Within DFT-r2SCAN, Sc4BiSbN (Cmcm) is found to have an elastic stiffness constant C11 of 167 GPa, an elastic stiffness constant C12 of 47.3 GPa, an elastic stiffness constant C13 of 37.5 GPa, an elastic stiffness constant C22 of 175 GPa, an elastic stiffness constant C23 of 47.5 GPa and an elastic stiffness constant C33 of 167 GPa.

Within r2SCAN+rVV10, ScInS3 (P21/m, monoclinic) is found to have a minimum In–S interatomic distance of 2.39 Å and a minimum Sc–S interatomic distance of 2.54 Å.